Computed values

crystal; space group; theory; result
RhMn5; #65; r2SCAN + spin-orbit coupling; Rh orbital moment for magnetization along the a axis 0.015 μB
Fe3Zr2Hf; #123; r2SCAN + spin-orbit coupling; Zr orbital moment for magnetization along the a axis -0.001 μB
CsVBr3; P63/mmc; r2SCAN + spin-orbit coupling; "vanadium orbital moment m_orb for S ∥ c -0.006 μB; μ_orb of V (spins ∥ b) -0.004 μB"
RuCrVGe; #216; r2SCAN + spin-orbit coupling; "V orbital moment for magnetization along the a axis -0.007 μB; Cr orbital moment for magnetization along the a axis 0.009 μB; Ru orbital moment for magnetization along the a axis 0.014 μB"
AlNiCoSc; #216; r2SCAN + spin-orbit coupling; "cobalt orbital moment m_orb for S ∥ c 0.043 μB; nickel orbital moment m_orb for S ∥ c 0.017 μB; Co orbital moment for magnetization along the a axis 0.044 μB; Ni orbital moment for magnetization along the a axis 0.006 μB"
VCsI3; #194; r2SCAN + spin-orbit coupling; "vanadium orbital moment m_orb for S ∥ c 0.020 μB; V orbital moment for magnetization along the a axis 0.022 μB"
ZnCo2V; #123; r2SCAN + spin-orbit coupling; μ_orb of Co (spins ∥ b) 0.042 μB
MoCo2Zn2; Cmmm; r2SCAN + spin-orbit coupling; "m_orb(Co) for M ∥ [1 −4 0] 0.067 μB; Co orbital moment for magnetization along [1 0.01 0] 0.067 μB"
WTiCrO6; #102; r2SCAN + spin-orbit coupling; "chromium orbital moment m_orb for S ∥ c -0.037 μB; titanium orbital moment m_orb for S ∥ c 0.013 μB; tungsten orbital moment m_orb for S ∥ c -0.147 μB; Cr orbital moment for magnetization along the a axis -0.029 μB; Ti orbital moment for magnetization along the a axis -0.004 μB; W orbital moment for magnetization along the a axis -0.113 μB"
La2FeN2; I4/mmm; r2SCAN + spin-orbit coupling; "iron orbital moment m_orb for S ∥ c 0.057 μB; Fe orbital moment for magnetization along the a axis 0.036 μB"
GdCsTe2; #166; r2SCAN + spin-orbit coupling; Gd orbital moment for magnetization along the a axis 0.019 μB
Ni2Cr; #139; r2SCAN + spin-orbit coupling; "nickel orbital moment m_orb for S ∥ c 0.022 μB; m_orb(Ni) for M ∥ [1 −1 0] 0.018 μB"